Calculated properties

DFT-PBEsol run on Cd2Hg3STe4 (space group Cm) finished: unit cell volume = 646.1 Å³, number of atoms in the cell = 20
MACE-MPA-0+D3(BJ) (machine-learned potential) run on trigonal BeZn5S4Se2 (space group #156) finished: cell volume V (Z = 1) = 235.4 Å³
PET-OMat-S+D3(BJ) (machine-learned potential) run on orthorhombic Al3PAsSb (space group #20) finished: unit cell volume (24 atoms) = 569.1 Å³, volume per atom = 23.71 Å³
PET-OMat-S (machine-learned potential) run on trigonal NbSiC2 (space group #156) finished: unit cell volume (Z = 3) = 149.4 Å³
DFT-PBEsol run on cubic TiV3Co8Sn4 (space group #221) finished: unit-cell volume (Z = 1) = 210.9 Å³
PET-OMAD-S (machine-learned potential) run on rhombohedral Mg4SnSe2Te3 (space group #160) finished: cell volume (hexagonal axes, Z = 3) = 734.5 Å³
DFT-r2SCAN run on triclinic La6IrCo (space group #2) finished: volume of the unit cell = 273.9 Å³, number of formula units Z = 1
DFT-PBEsol run on In5P2As3 (space group Imm2) finished: volume of the conventional unit cell = 541.5 Å³, number of formula units Z = 2, volume per atom = 27.07 Å³
rigid-ion Morse (force field) run on CaSnO3 (space group R-3) finished: volume of the unit cell (hexagonal axes) = 401.2 Å³, number of atoms in the cell = 30
r²SCAN+rVV10 run on monoclinic Rb4N2Br3 (space group #15) finished: conventional cell volume = 1247 Å³, number of atoms in the cell = 36, volume per atom = 34.65 Å³
DFT-r2SCAN run on monoclinic Fr2Na3I3Cl2 (space group #8) finished: volume of the unit cell (Z = 2) = 784.9 Å³
r²SCAN+rVV10 run on tetragonal LiZnGeVN4 (space group #82) finished: volume of the conventional unit cell (16 atoms) = 176.6 Å³, volume per atom = 11.04 Å³
PET-MAD-S 1.6 (machine-learned potential) run on orthorhombic Nb2MoO8 (space group #35) finished: cell volume V = 308.8 Å³, number of atoms in the cell = 22
DFT-PBEsol run on trigonal Ga3Al2InN6 (space group #157) finished: volume of the unit cell (12 atoms) = 139.6 Å³
DFT-r2SCAN run on hexagonal Ti3Ir2AlB4 (space group #194) finished: cell volume (Z = 2) = 221.0 Å³
DFT-r2SCAN run on Au2ZnGa2 (space group P63/mmc) finished: cell volume V = 185.7 Å³, number of atoms in the cell = 10